At the r2SCAN+rVV10 level, SeS2 in C2 shows a unit-cell volume of 152.2 Å³, a number of formula units Z of 2 and a volume per atom of 25.37 Å³.

According to PBE, SnSiGe2O8 in P-1 has a cell volume V of 119.7 Å³ and a number of formula units Z of 1.

At the PBE level, Ba3HfTi2O9 in P4mm shows a unit cell volume (15 atoms) of 206.8 Å³.

According to r²SCAN, K2Au3 in Immm has a unit cell volume (10 atoms) of 270.3 Å³.

At the PET-OMat-S (machine-learned potential) level, PdSe2 (palladium diselenide) in Pa-3 shows a unit cell volume of 247.8 Å³, a number of formula units Z of 4 and a volume per atom of 20.65 Å³.

At the PBE level, Ho5SrIO12 in P1 shows a cell volume V (19 atoms) of 270.8 Å³.

At the mBEEF level, LuNbO4 (lutetium niobate) in P4/nbm shows a unit cell volume (Z = 2) of 141.0 Å³.

At the LDA level, 1T-tin diselenide in P-3m1 shows a cell volume (3 atoms) of 73.26 Å³.

According to r²SCAN, WSnK2O6 in Fm-3m has a unit-cell volume of 508.4 Å³ and a number of atoms in the cell of 40.

At the r²SCAN level, CuDyBaTe3 in Cmcm shows a unit cell volume (24 atoms) of 754.6 Å³.

According to PBEsol, ZnCdMg2Se4 in I-42m has a volume of the unit cell of 409.5 Å³, a number of formula units Z of 2 and a volume per atom of 25.59 Å³.

At the r²SCAN level, Rh2BaB2 in I4/mmm shows a cell volume of 174.9 Å³ and a number of atoms in the cell of 10.